DFT results

SrPd₅H₈ (#1) by r2SCAN => unit cell volume (14 atoms) 158.8 Å³
TiZrGe₂Si₂ (#22) by PET-MAD-S 1.6 (machine-learned potential) => unit cell volume 390.5 Å³, number of formula units Z 4, volume per atom 16.27 Å³
BaMgO₂ (#152) by PBEsol => unit cell volume (12 atoms) 200.5 Å³
rock salt NaF (#225) by PET-OMat-S+D3(BJ) (machine-learned potential) => unit cell volume (Z = 4) 98.76 Å³, volume per atom 12.35 Å³
Pt₃O₈ (#148) by r²SCAN+D3(BJ)-ATM => unit cell volume (hexagonal axes) 348.1 Å³, number of atoms in the cell 33
AlGa4NAs4 (R3m) by HSE06 => unit cell volume (hexagonal axes, Z = 3) 608.1 Å³, volume per atom 20.27 Å³
CdTe (#136) by PBEsol => unit cell volume 288.4 Å³, number of formula units Z 4, volume per atom 36.05 Å³
Cr2N (P42/mnm) by mBEEF => unit cell volume (Z = 2) 57.54 Å³, volume per atom 9.589 Å³
CrMnAl₂ (#99) by r²SCAN+rVV10 => unit cell volume (4 atoms) 49.35 Å³, volume per atom 12.34 Å³
KMgBiBr₆ (#149) by PBEsol => unit cell volume 313.2 Å³, number of atoms in the cell 9
Sr₃Nb₂O₇ (#139) by r²SCAN+rVV10 => unit cell volume (24 atoms) 332.9 Å³
H₄Pb₂CuO₄Br₂ (#99) by r2SCAN => unit cell volume (13 atoms) 205.5 Å³, volume per atom 15.81 Å³
α-Cd3P2 (P42/nmc) by MS2 => unit cell volume (Z = 8) 938.8 Å³
CdZnGeO₄ (#74) by r2SCAN => unit cell volume (Z = 4) 325.1 Å³, volume per atom 11.61 Å³
Sc5Fe (C2/m) by r2SCAN => unit cell volume (Z = 2) 259.5 Å³
TiSi₂O₆ (#21) by rigid-ion Morse (force field) => unit cell volume 279.3 Å³, number of atoms in the cell 18, volume per atom 15.52 Å³
HfNbC₂ (#123) by r2SCAN => unit cell volume 47.28 Å³, number of formula units Z 1
AlGaN₂ (#123) by PET-OMat-S+D3(BJ) (machine-learned potential) => unit cell volume 35.47 Å³, number of formula units Z 1
pyrochlore Sc₂Si₂O₇ (#227) by r²SCAN+D3(BJ)-ATM => unit cell volume (Z = 8) 796.4 Å³
CaPb₃S₄ (#221) by rev-vdW-DF2 => unit cell volume 212.4 Å³, number of formula units Z 1
Cs₂SnF₆ (#164) by PBE => unit cell volume 187.9 Å³, number of atoms in the cell 9, volume per atom 20.88 Å³
LiSn₂Cl₅ (#1) by MACE-MPA-0 (machine-learned potential) => unit cell volume 240.9 Å³, number of formula units Z 1
Al₄TeSeS₂ (#8) by r²SCAN+D3(BJ) => unit cell volume 397.4 Å³, number of formula units Z 2, volume per atom 24.83 Å³
ScCu₄Al (#216) by rev-vdW-DF2 => unit cell volume 332.1 Å³, number of atoms in the cell 24